DFT results

K2S [Fm-3m] | the Bethe-Salpeter equation (on r²SCAN's bands) | first bright exciton's total oscillator strength 3.77 per nm³ | oscillator strength of the first bright exciton along its strongest polarization direction 3.8 per nm³ | E_b^BSE (lowest singlet exciton) 0.702 eV | energy separation from S_1 to the first bright excitonic state 0.000 meV | splitting between the lowest singlet and the first non-dark singlet 0.000 meV
Ba3SrTa2O9 [P63/m] | the Bethe-Salpeter equation (on r²SCAN's bands) | first bright exciton's total oscillator strength 0.16 per nm³ | ΔE_ST 105.7 meV | oscillator strength of the first bright exciton along its strongest polarization direction 0.2 per nm³ | E_b^BSE (lowest singlet exciton) 1.347 eV | energy separation from S_1 to the first bright excitonic state 259 meV | splitting between the lowest singlet and the first non-dark singlet 259 meV
KCoTiO4 [No. 28] | the Bethe-Salpeter equation (on r²SCAN's bands) | first bright exciton's total oscillator strength 0.18 per nm³ | ΔE_ST 607.1 meV | oscillator strength of the first bright exciton along its strongest polarization direction 0.6 per nm³ | E_b^BSE (lowest singlet exciton) 1.542 eV | energy separation from S_1 to the first bright excitonic state 801 meV | splitting between the lowest singlet and the first non-dark singlet 633 meV
LiAsF6·3H2O [No. 186] | the Bethe-Salpeter equation (on r²SCAN's bands) | first bright exciton's total oscillator strength 0.18 per nm³ | ΔE_ST 337.8 meV | oscillator strength of the first bright exciton along its strongest polarization direction 0.6 per nm³ | E_b^BSE (lowest singlet exciton) 1.523 eV | energy separation from S_1 to the first bright excitonic state 136 meV | splitting between the lowest singlet and the first non-dark singlet 136 meV
H20Si17O7F14 [No. 1] | the Bethe-Salpeter equation (on r²SCAN's bands) | first bright exciton's total oscillator strength 4.41 per nm³ | ΔE_ST 462.5 meV | oscillator strength of the first bright exciton along its strongest polarization direction 13.2 per nm³ | E_b^BSE (lowest singlet exciton) 1.417 eV | energy separation from S_1 to the first bright excitonic state 0.000 meV | splitting between the lowest singlet and the first non-dark singlet 0.000 meV
Ca4NF5 [No. 71] | the Bethe-Salpeter equation (on r²SCAN's bands) | first bright exciton's total oscillator strength 0.62 per nm³ | ΔE_ST 50.2 meV | oscillator strength of the first bright exciton along its strongest polarization direction 1.9 per nm³ | E_b^BSE (lowest singlet exciton) 0.868 eV | energy separation from S_1 to the first bright excitonic state 19 meV | splitting between the lowest singlet and the first non-dark singlet 19 meV
KSn(SO4)F [No. 2] | the Bethe-Salpeter equation (on r²SCAN's bands) | first bright exciton's total oscillator strength 3.35 per nm³ | ΔE_ST 767.3 meV | oscillator strength of the first bright exciton along its strongest polarization direction 10.1 per nm³ | E_b^BSE (lowest singlet exciton) 1.173 eV | energy separation from S_1 to the first bright excitonic state 0.000 meV
K3VO3S [P21/m] | the Bethe-Salpeter equation (on r²SCAN's bands) | first bright exciton's total oscillator strength 0.71 per nm³ | ΔE_ST 314.2 meV | oscillator strength of the first bright exciton along its strongest polarization direction 2.1 per nm³ | E_b^BSE (lowest singlet exciton) 2.295 eV | energy separation from S_1 to the first bright excitonic state 403 meV
tetragonal BaTiO3 | the Bethe-Salpeter equation (on r²SCAN's bands) | first bright exciton's total oscillator strength 2.53 per nm³ | ΔE_ST 27.2 meV | E_b^BSE (lowest singlet exciton) 0.368 eV | energy separation from S_1 to the first bright excitonic state 0.000 meV
Na2PdO3 [C2/m] | the Bethe-Salpeter equation (on r²SCAN's bands) | first bright exciton's total oscillator strength 0.17 per nm³ | ΔE_ST 427.7 meV | oscillator strength of the first bright exciton along its strongest polarization direction 0.5 per nm³ | E_b^BSE (lowest singlet exciton) 0.932 eV | splitting between the lowest singlet exciton and the first bright exciton 169 meV | splitting between the lowest singlet and the first non-dark singlet 0.000 meV
Sr2NCl [No. 166] | the Bethe-Salpeter equation (on r²SCAN's bands) | first bright exciton's total oscillator strength 0.39 per nm³ | ΔE_ST 38.5 meV | oscillator strength of the first bright exciton along its strongest polarization direction 0.6 per nm³ | E_b^BSE (lowest singlet exciton) 0.488 eV | energy separation from S_1 to the first bright excitonic state 23 meV
Cs3H(SH)2 [No. 12] | the Bethe-Salpeter equation (on r²SCAN's bands) | first bright exciton's total oscillator strength 0.23 per nm³ | ΔE_ST 273.0 meV | oscillator strength of the first bright exciton along its strongest polarization direction 0.7 per nm³ | E_b^BSE (lowest singlet exciton) 0.564 eV | energy separation from S_1 to the first bright excitonic state 117 meV | splitting between the lowest singlet and the first non-dark singlet 117 meV